Simulation summary

Within r²SCAN, CAs2O5 (space group #19) is found to have a volume of the conventional unit cell of 552.0 Å³, a number of formula units Z of 4 and a volume per atom of 17.25 Å³. Within r²SCAN, LaZn2GaGe (space group Imm2) is found to have a volume of the conventional unit cell (10 atoms) of 196.1 Å³. SnCdAg2SeS3 (space group #8) was studied in r²SCAN+rVV10, where its volume of the conventional unit cell equals 399.2 Å³ and its number of atoms in the cell equals 16. Sc3YS6 (space group #8) was studied in r²SCAN+D3(BJ), where its volume of the conventional unit cell (Z = 2) equals 446.5 Å³ and its volume per atom equals 22.32 Å³. Within HSE, ZrCa6Se8 (space group #225) is found to have a volume of the conventional unit cell (Z = 4) of 1641 Å³ and a volume per atom of 27.36 Å³. Mn3Cu2Te4 (space group #111) was studied in r²SCAN+rVV10, where its volume of the conventional unit cell equals 229.8 Å³ and its number of atoms in the cell equals 9. Ag2BaS2 (space group #139) was studied in r²SCAN, where its volume of the conventional unit cell equals 227.1 Å³ and its number of atoms in the cell equals 10. Within r²SCAN, Rb2Fe2O3Se (space group R32) is found to have a volume of the conventional unit cell (hexagonal axes) of 510.7 Å³ and a number of atoms in the cell of 24.